DFT results

With r2SCAN+rVV10, we obtain for an interstitial Co atom in WZ indium monophosphide an interstitial cobalt binding energy of -2.35 eV, a volume occupied by a single inserted Co atom of 5.4 Å^3 and a net spin moment change of the simulation cell after inserting one cobalt atom of 1 μB.